Computed values

[DFT (r2SCAN)] Mg6PdGa (I4/mmm, #139): energy above hull = 60 meV/atom, cohesive energy = 2.37 eV/atom, states at Fermi level = 0.28 per eV per atom, unenhanced Sommerfeld coefficient = 5.36 mJ/(mol K²), density = 3.41 g/cm³
[DFT (r2SCAN)] TiCu7Al5 (Imm2, #44): energy above hull = 33 meV/atom, cohesive energy = 4.10 eV/atom, states at Fermi level = 0.31 per eV per atom, unenhanced Sommerfeld coefficient = 9.6 mJ/(mol K²), density = 6.05 g/cm³